First-principles data

CsOH·4H2O in Amm2
functional: r²SCAN+rVV10
net magnetic moment per f.u.: 0.00 Bohr magnetons

pentavanadium trisilicide (V5Si3) in I4/mcm
functional: r²SCAN-L
total moment μ_tot: 0.00 μB per formula unit

CrCo2Ir2ZnGa2 in P4mm
functional: HSE
remark: another spin order may be lower
magnetic moment: 5.55 μB per formula unit

Cs2Au in Fm-3m
functional: r²SCAN
net magnetic moment per f.u.: 0.65 Bohr magnetons

HgInPTe in R3m
functional: r²SCAN+rVV10
magnetic moment: 0.00 μB/formula unit

BaLaY4O8 in Pmn21
functional: r²SCAN
magnetic moment per formula unit: 0.00 μB

Ru2CoAl2 in I4/mmm
functional: GGA-PBEsol
remark: another spin order may be lower
magnetic moment: 2.69 μB/formula unit

CsLiWO4 in P63
functional: HSE
magnetic moment: 0.00 μB/formula unit

CrNiAs in P4/nmm
functional: GGA-PBE
magnetic moment: 2.95 μB per formula unit

Fe2Si2O7 in C2/c
functional: PBE+U
total spin moment: 0.00 μB/formula unit

As2Te2O9 in R-3c
functional: r²SCAN
magnetic moment: 0.00 μB per formula unit

Mg2SnSiP4 in I-4
functional: r²SCAN
total magnetic moment per formula unit: 0.00 μB

Y2Te2Se in R-3m
functional: r²SCAN+rVV10
magnetic moment: 0.00 μB per formula unit

Ba4RhIr2O10 in Cmc21
functional: r²SCAN
magnetic moment per formula unit: 1.00 μB

PaPt3 in P63/mmc
functional: r²SCAN
net moment: 0.00 μB/formula unit

Ti2WO7 in P1
functional: r²SCAN+rVV10
remark: the magnetic order is undecided
total spin moment: 0.03 μB/formula unit

Lu4YNiCu2 in P4/mmm
functional: r²SCAN
remark: the magnetic order is undecided
total magnetic moment per formula unit: 0.65 μB

Ca2SeS in R-3m
functional: r²SCAN+rVV10
magnetic moment per formula unit: 0.00 μB

TiVO4 in Pc
functional: r²SCAN
magnetic moment per formula unit: 1.00 μB

Heusler Ru2MnGe
functional: r²SCANh
remark: in its own antiferromagnetic order
net moment per formula unit: 0.00 μB

Ho2Zn in I4/mmm
functional: vdW-DF3-opt2
remark: 4f moments left out
magnetic moment: 0.00 μB per formula unit

Fe2Co3 in I4/mmm
functional: r²SCAN
magnetic moment: 11.33 μB per formula unit

Y4P2S in R-3m
functional: r²SCAN
total magnetic moment: 0.00 μB/formula unit

Li5ReN4 in Pmmn
functional: GGA-PBE
net magnetic moment per f.u.: 0.00 Bohr magnetons